AlB2N2P [I-4m2, no. 119] by MACE-MPA-0 (machine-learned potential) → conventional cell volume (12 atoms) 111.6 Å³
Li2AgAsS4 [I-42m, no. 121] by vdW-DF-C09 → unit cell volume 332.5 Å³, number of formula units Z 2